Computed values

Measurements on Al2CaSiO6 (clinopyroxene, C2/c) find a refractive index of 1.71 (at 589 nm, least principal value).
Q: What does DFT (r2SCAN) give for Al2CaSiO6 (space group Cc)?
A: The RI for light linearly polarised in the direction θ = 69° (from z), φ = 180° (from x) is 1.715, the refractive index nb (E ∥ b) is 1.728 and the RI for light linearly polarised in the direction θ = 21° (from z), φ = 0° (from x) is 1.748.

Task: estimate the DFT (r2SCAN) result for Nb3TaLi4O12 (space group R3).
Answer: ordinary refractive index 2.217 and refractive index nc (E ∥ c) 2.179